First-principles data

Formula	Space group	System	Functional	Result	expt.
TiGe2O6	P-31m	-	r2SCAN meta-GGA	ΔE_f -2.25 eV/atom	-
hcp Cd	P6₃/mmc, No. 194	-	DFT (PBEsol)	ρ_calc 8.945 g/cm^3; mean nearest-neighbour distance 2.969 angstrom; unit cell dimension a 2.969 angstrom; lattice constant c 5.469 angstrom; ⟨d⟩ from the Cd site to its 12 NNs 3.098 angstrom	density 8.64 g/cm³ (hcp, 293 K), a = 2.97, c = 5.61 Å (hcp, 298 K)
B₃Ba₄N₆Na	Im3̄m, No. 229	-	r2SCAN meta-GGA	total magnetic moment per atom 0.00 μ_B/atom	-
Ca₂O₆TiV	P2₁/c, No. 14	-	r2SCAN+U	ρ_calc 4.16 g/cm^3; signed distance to the hull of all other phases (positive above) 4 meV atom⁻¹	-
OTl₂	P3̄m1, No. 164	-	r2SCAN+rVV10	ρ_calc 10.32 g/cm^3; cohesive energy (E_coh) 3.20 eV/atom	OTl2 (R-3m): cohesive energy 2.69 eV per atom (heats of formation); OTl2 (rhombohedral, R-3m): density 10.36 g/cm³
Ba6Nb2O11	Cm	-	HSE06 hybrid DFT	calculated energy band gap 4.61 eV	-
β-HgS	F-43m	(110) surface, 22.9 Å film	r2SCAN meta-GGA	mean nearest-neighbour distance 2.528 angstrom; z_max − z_min of the slab's atomic positions 21.32 angstrom; shortest nearest-neighbor distance 2.496 angstrom	-
LiMnSb	P4/nmm, No. 129	-	r2SCAN+rVV10	ΔE_f -0.47 eV/atom	-